crystal & space group & method & result \\
\hline
NiPtF$_6$ & R$\bar{3}$ & PET-OMat-S (machine-learned potential) & volume of the unit cell (hexagonal axes, 24 atoms) 306.1 Å³; volume per atom 12.75 Å³ \\
MgZr$_2$Pd$_3$ & P4/mmm & HISS & volume of the unit cell (6 atoms) 107.7 Å³; volume per atom 17.96 Å³ \\
antifluorite Be$_2$C & - & r2SCAN+D4 & volume of the unit cell (Z = 4) 80.16 Å³ \\
HfNbV$_2$C$_4$ & Pmm2 & PBEsol & volume of the unit cell (8 atoms) 81.70 Å³ \\
Si$_4$GeC$_3$ & P$\bar{4}$3m & PET-OMat-S (machine-learned potential) & volume of the unit cell 102.9 Å³; number of formula units Z 1 \\
zinc-blende AlP & - & r2SCAN+rVV10 & volume of the unit cell (Z = 4) 163.7 Å³; volume per atom 20.46 Å³ \\
NiCo$_2$Te$_4$ & Fd$\bar{3}$m & PBEsol & volume of the unit cell 1135 Å³; number of atoms in the cell 56 \\
CsRbCa$_2$As$_2$ & P4mm & PBEsol & volume of the unit cell 210.1 Å³; number of formula units Z 1; volume per atom 35.02 Å³ \\
AlV$_3$O$_6$ & Cm & SevenNet-0 (machine-learned potential) & volume of the unit cell (20 atoms) 211.3 Å³ \\
CsTa(BO₃)₂ & R3̄m & r2SCAN & volume of the unit cell (hexagonal axes, 30 atoms) 556.8 Å³ \\
ScSb & P213 & PET-OMat-S (machine-learned potential) & volume of the unit cell (8 atoms) 189.1 Å³; volume per atom 23.64 Å³ \\
WVN & P4/nmm & PET-OMAD-S (machine-learned potential) & volume of the unit cell 65.20 Å³; number of atoms in the cell 6 \\
InGa$_6$AlN$_8$ & P$\bar{4}$2m & PET-MAD-S 1.6 (machine-learned potential) & volume of the unit cell 187.6 Å³; number of formula units Z 1 \\
TaCu$_2$ & I4/mmm & HSE06 & volume of the unit cell (6 atoms) 83.96 Å³; volume per atom 13.99 Å³ \\
HfPtTe4 & P2/m & r2SCAN+D3(BJ) & volume of the unit cell (6 atoms) 173.9 Å³ \\
FeIr & Pm$\bar{3}$m & r2SCAN & volume of the unit cell 26.74 Å³; number of formula units Z 1; volume per atom 13.37 Å³ \\